Cs3Er3US8 (R-3m); r2SCAN+rVV10; per-atom electron population of the occupied Cs(5p) states: 6.0; centre of gravity of the occupied Cs 5p states with respect to the top of the valence band: -9.10 eV; per-atom electron population of the occupied Er(5d) states: 1.8; per-atom electron population of the occupied U(6d) states: 2.4; per-atom electron population of the occupied U(5f) states: 2.8; centre of gravity of the occupied U 5f states with respect to the top of the valence band: -0.78 eV
Cl10LiNb2OPo4 (P1); r2SCAN+rVV10; per-atom electron population of the occupied Cl(3p) states: 5.4; Cl 3p-band center vs. E_F (occupied states): -3.88 eV
Ni15Sn4Zn (P4/mmm); r2SCAN; per-atom electron population of the occupied Sn(5p) states: 3.0; Sn 5p-band center vs. E_F (occupied states): -4.54 eV
C15H11BrO3S (P-1); r2SCAN+rVV10; per-atom electron population of the occupied S(3p) states: 1.7; centre of gravity of the occupied S 3p states with respect to the top of the valence band: -7.41 eV; per-atom electron population of the occupied Br(4p) states: 4.9; centre of gravity of the occupied Br 4p states with respect to the top of the valence band: -2.55 eV
Ge2IrLaPd (P4/nmm); r2SCAN; per-atom electron population of the occupied Pd(4d) states: 9.3; Pd 4d-band center vs. E_F (occupied states): -3.36 eV; per-atom electron population of the occupied Ge(4s) states: 1.4; Ge 4s-band center vs. E_F (occupied states): -9.01 eV; per-atom electron population of the occupied Ge(4p) states: 2.8; Ge 4p-band center vs. E_F (occupied states): -3.39 eV
Al2Ni2Y (I4/mmm); r2SCAN; per-atom electron population of the occupied Y(4d) states: 2.1; Y 4d-band center vs. E_F (occupied states): -2.32 eV; per-atom electron population of the occupied Ni(3d) states: 8.9; Ni 3d-band center vs. E_F (occupied states): -2.10 eV; per-atom electron population of the occupied Al(3p) states: 2.4; Al 3p-band center vs. E_F (occupied states): -2.84 eV
CuNi2SbO6 (P1); r2SCAN+U; per-atom electron population of the occupied Sb(5p) states: 1.0; centre of gravity of the occupied Sb 5p states with respect to the top of the valence band: -5.30 eV; per-atom electron population of the occupied O(2p) states: 5.1; centre of gravity of the occupied O 2p states with respect to the top of the valence band: -3.35 eV
C17H11CoN3O4 (Pc); r2SCAN+rVV10; per-atom electron population of the occupied N(2p) states: 3.4; centre of gravity of the occupied N 2p states with respect to the top of the valence band: -5.25 eV; per-atom electron population of the occupied H(1s) states: 0.6; centre of gravity of the occupied H 1s states with respect to the top of the valence band: -6.73 eV